According to r2SCAN+rVV10, Cs<sub>2</sub>NaTl<sub>3</sub>Cl<sub>6</sub> (cesium sodium thallium chloride) (No. 12) has a zz component of the Cs electric-field-gradient tensor in its principal axis system of 3.41 ×10²¹ V/m², a cesium electric field gradient (EFG) asymmetry parameter of 0.51, a magnitude of e²qQ/h at the Cs site of 0.283 MHz, a Cs NQR frequency ν<sub>NQR</sub> (highest line) of 0.059 MHz, a zz component of the Na electric-field-gradient tensor in its principal axis system of 0.60 ×10²¹ V/m² and a sodium electric field gradient (EFG) asymmetry parameter of 0.46.
According to r2SCAN+rVV10, Cs<sub>2</sub>Li<sub>2</sub>NpSe<sub>4</sub> (cesium lithium neptunium selenide) (No. 12) has a zz component of the Cs electric-field-gradient tensor in its principal axis system of -6.66 ×10²¹ V/m², a cesium electric field gradient (EFG) asymmetry parameter of 0.07, a magnitude of e²qQ/h at the Cs site of 0.552 MHz, a Cs NQR frequency ν<sub>NQR</sub> (highest line) of 0.118 MHz, a zz component of the Li electric-field-gradient tensor in its principal axis system of -0.046 ×10²¹ V/m² and a lithium electric field gradient (EFG) asymmetry parameter of 0.77.